We ran r2SCAN+rVV10 on Hg4CdAs2I4 in P21 and found that its unit cell volume is 752.4 Å³ and its number of formula units Z is 2. We ran DFT-HSE06 on Li$_{2}$HfZn$_{2}$In in I4/mmm, #139 and found that its unit cell volume is 410.7 Å³ and its number of atoms in the cell is 24. We ran r2SCAN+rVV10 on C$_{14}$H$_{10}$Cl$_{2}$N$_{4}$ in C2/c, #15 and found that its unit cell volume (Z = 4) is 1271 Å³. We ran r2SCAN+U on NaNiInF6 in P321 and found that its unit-cell volume (27 atoms) is 342.9 Å³ and its volume per atom is 12.70 Å³.